Within PET-OMat-S (machine-learned potential), SrTa4O11 in P6_322, no. 182 is found to have a unit cell volume of 430.6 Å³ and a number of formula units Z of 2.
Within r2SCAN+U, NaMgMoF6 in P4_2nm, no. 102 is found to have a unit cell volume (18 atoms) of 228.8 Å³.